Calculated properties

1. CaFe2O4-type BaLa₂O₄, (100) facet, top layer a half-occupied layer of Ba, then O: r2SCAN empty surface state depth below E_C 0.81 eV, scalar surface stress ½ Tr f (positive if tensile) 0.1 N/m